Computed values

We ran r2SCAN+rVV10 on the AlSe homobilayer and found that its layer-breathing force constant per unit area (Kz) is 39.6 GPa/nm, its tangential interface stiffness (Kt) is 10.2 GPa/nm and its interlayer gap d_gap (nucleus to nucleus) is 3.37 Å.